DFT results

## Pt4Ba2Ge3As in P-4m2, tetragonal
DFT (r2SCAN) results
Fermi-level density of states g(E_F) in the presence of SOC: 0.51 per eV per atom